At the r2SCAN meta-GGA level, Y11Ta5O28 (space group Pm) shows a polar well depth upper bound of 25.2 meV/atom and a non-polar reference's energy above the crystal of 25.2 meV/atom.